Computed values

* bismuth tetroxide (BiO₂) (C2/c), (100)-oriented surface, atoms: as cut, against: InP: r²SCAN+rVV10 surface ionization potential (semilocal DFT) 3.62 eV, surface semi-local DFT electron affinity (EA) 2.26 eV
* C3S (Ca₃SiO₅) (P4/ncc), (100)-oriented surface: r²SCAN (remark: about 2.0 eV more on a face of like energy) surface ionization potential (semilocal DFT) 4.32 eV, surface semi-local DFT electron affinity (EA) -0.41 eV